First-principles data

* La$_{2}$O$_{3}$(0001) [P$\bar{3}$m1] covered by ZrSiO$_{4}$(100) [I4$_{1}$/amd]: r2SCAN+rVV10 with HSE06 band edges valence band offset of ZrSiO$_{4}$ with respect to La$_{2}$O$_{3}$ -1.04 eV, conduction band offset of ZrSiO$_{4}$ with respect to La$_{2}$O$_{3}$ 0.18 eV
* HfO$_{2}$(110) [Fm$\bar{3}$m] covered by MoO$_{3}$(100) [Pnma]: r2SCAN+rVV10 with HSE06 band edges valence band offset of MoO$_{3}$ with respect to HfO$_{2}$ -1.89 eV, conduction band offset of MoO$_{3}$ with respect to HfO$_{2}$ -4.12 eV
* Pmn21 Cu3AsS4(110) on P4/nmm BaHBr(001): r2SCAN+rVV10 with HSE06 band edges valence band offset of Cu$_{3}$AsS$_{4}$ with respect to BaHBr 0.94 eV, conduction band offset of Cu$_{3}$AsS$_{4}$ with respect to BaHBr -2.17 eV
* PdS(001) [P4$_{2}$/m] covered by Ca$_{4}$As$_{2}$O(001) [I4/mmm]: r2SCAN+rVV10 with HSE06 band edges valence band offset of Ca$_{4}$As$_{2}$O with respect to PdS 0.95 eV, conduction band offset of Ca$_{4}$As$_{2}$O with respect to PdS 1.93 eV
* KI(110) [Fm$\bar{3}$m] covered by RbAu(110) [Pm$\bar{3}$m]: r2SCAN+rVV10 with HSE06 band edges valence band offset of RbAu with respect to KI 2.56 eV, conduction band offset of RbAu with respect to KI -1.97 eV
* CuBS$_{2}$(101) [I$\bar{4}$2d] covered by AlF$_{3}$(01$\bar{1}$2) [R$\bar{3}$c]: r2SCAN+rVV10 with HSE06 band edges valence band offset of AlF$_{3}$ with respect to CuBS$_{2}$ -6.98 eV, conduction band offset of AlF$_{3}$ with respect to CuBS$_{2}$ 1.03 eV
* PbTiO$_{3}$(100) [Pm$\bar{3}$m] covered by La$_{2}$O$_{2}$Se(01$\bar{1}$1) [P$\bar{3}$m1]: r2SCAN+rVV10 with HSE06 band edges valence band offset of La$_{2}$O$_{2}$Se with respect to PbTiO$_{3}$ 0.725 eV, conduction band offset of La$_{2}$O$_{2}$Se with respect to PbTiO$_{3}$ 1.28 eV
* GeTe(100) [Fm$\bar{3}$m] covered by MgO(100) [Fm$\bar{3}$m]: r2SCAN+rVV10 with HSE06 band edges valence band offset of MgO with respect to GeTe -1.94 eV, conduction band offset of MgO with respect to GeTe 4.47 eV
* HfSe$_{2}$(0001) [P$\bar{3}$m1] covered by InGaAs$_{2}$(100) [P$\bar{4}$m2] [zincblende (110)]: r2SCAN+rVV10 with HSE06 band edges valence band offset of InGaAs$_{2}$ with respect to HfSe$_{2}$ 0.67 eV, conduction band offset of InGaAs$_{2}$ with respect to HfSe$_{2}$ 0.23 eV
* Ga$_{2}$AsP(001) [P$\bar{4}$m2] [zincblende (100)] covered by As$_{2}$Te$_{3}$(001) [C2/m]: r2SCAN+rVV10 with HSE06 band edges valence band offset of As$_{2}$Te$_{3}$ with respect to Ga$_{2}$AsP -0.14 eV, conduction band offset of As$_{2}$Te$_{3}$ with respect to Ga$_{2}$AsP -1.23 eV
* Cu$_{2}$SiS$_{3}$(010) [Cc] covered by CdZnTe$_{2}$(112) [P$\bar{4}$m2] [zincblende (110)], fit 2: r2SCAN+rVV10 with HSE06 band edges valence band offset of CdZnTe$_{2}$ with respect to Cu$_{2}$SiS$_{3}$ 0.359 eV, conduction band offset of CdZnTe$_{2}$ with respect to Cu$_{2}$SiS$_{3}$ -0.618 eV
* SrNb$_{2}$O$_{6}$(010) [P2$_{1}$/c] covered by Ge(110) [Fd$\bar{3}$m]: r2SCAN+rVV10 with HSE06 band edges valence band offset of Ge with respect to SrNb$_{2}$O$_{6}$ 4.28 eV, conduction band offset of Ge with respect to SrNb$_{2}$O$_{6}$ 0.44 eV
* Fm-3m CaSe(100) on P42/mnm TiO2(100): r2SCAN+rVV10 with HSE06 band edges valence band offset of CaSe with respect to TiO$_{2}$ 2.87 eV, conduction band offset of CaSe with respect to TiO$_{2}$ 2.35 eV
* HfO$_{2}$(001) [P4$_{2}$/nmc] covered by RbCl(100) [Fm$\bar{3}$m]: r2SCAN+rVV10 with HSE06 band edges valence band offset of RbCl with respect to HfO$_{2}$ 0.44 eV, conduction band offset of RbCl with respect to HfO$_{2}$ 0.43 eV
* SiC(111)B [F$\bar{4}$3m] covered by GaN(10$\bar{1}$0) [P6$_{3}$mc]: r2SCAN+rVV10 with dielectric-dependent hybrid r2SCAN band edges (remark: this method missed its lab check) valence band offset of GaN with respect to SiC -1.02 eV, conduction band offset of GaN with respect to SiC 0.08 eV; vs measured: the interface of GaN with SiC: valence band offset = 0.48 eV (in size, (0001) face, type II, capacitance-voltage); the interface of SiC with GaN: conduction band offset = 0.62 eV (in size, on 6H-SiC, type-II)
* Zn$_{2}$PN$_{3}$(100) [Cmc2$_{1}$] covered by BiGaO$_{3}$(010) [Pcca]: r2SCAN+rVV10 with HSE06 band edges valence band offset of BiGaO$_{3}$ with respect to Zn$_{2}$PN$_{3}$ -0.975 eV, conduction band offset of BiGaO$_{3}$ with respect to Zn$_{2}$PN$_{3}$ -2.25 eV
* Ge(110) [Fd$\bar{3}$m] covered by CuInSe$_{2}$(110) [I$\bar{4}$2d]: r2SCAN+rVV10 with dielectric-dependent hybrid r2SCAN band edges valence band offset of CuInSe$_{2}$ with respect to Ge -0.77 eV; vs measured: the interface of Ge with CuInSe2: valence band offset = 0.48 eV (Ge's edge is the higher, amorphous Ge on fractured CuInSe2, staggered gaps, photoemission)
* ZnS(110) [F$\bar{4}$3m] covered by TaRuSb(110) [F$\bar{4}$3m]: r2SCAN+rVV10 with HSE06 band edges valence band offset of TaRuSb with respect to ZnS 1.16 eV, conduction band offset of TaRuSb with respect to ZnS -0.994 eV
* C (100) [Fd-3m] covered by BaSnF6 (11-20) [R-3], coincidence cell 2: r2SCAN+rVV10 with HSE06 band edges valence band offset of BaSnF$_{6}$ with respect to C -4.46 eV, conduction band offset of BaSnF$_{6}$ with respect to C -2.01 eV
* KN$_{3}$(100) [I4/mcm] covered by PtS$_{2}$(0001) [P$\bar{3}$m1]: r2SCAN+rVV10 with HSE06 band edges valence band offset of PtS$_{2}$ with respect to KN$_{3}$ 0.571 eV, conduction band offset of PtS$_{2}$ with respect to KN$_{3}$ -3.75 eV
* GeO$_{2}$(10$\bar{1}$1) [P3$_{1}$21] covered by AlF$_{3}$(01$\bar{1}$2) [R$\bar{3}$c]: r2SCAN+rVV10 with HSE06 band edges valence band offset of AlF$_{3}$ with respect to GeO$_{2}$ -2.05 eV, conduction band offset of AlF$_{3}$ with respect to GeO$_{2}$ 3.26 eV
* Fd-3m Ge(111) on R-3m UO2F2(0001): r2SCAN+rVV10 with HSE06 band edges valence band offset of Ge with respect to UO$_{2}$F$_{2}$ 3.04 eV, conduction band offset of Ge with respect to UO$_{2}$F$_{2}$ -0.59 eV